Computed values

crystal & symmetry & theory & energy above the convex hull [meV/atom] & cohesive energy [eV atom⁻¹] & electronic DOS g(E$_{F}$) [per eV per atom] & γ$_{band}$ [mJ/(mol K²)] & mass per unit volume [g/cm3] \\
\hline
Y$_{2}$Mn$_{2}$C$_{3}$ & #12 & DFT-r2SCAN & 27 & 5.71 & 0.37 & 6.09 & 5.74 \\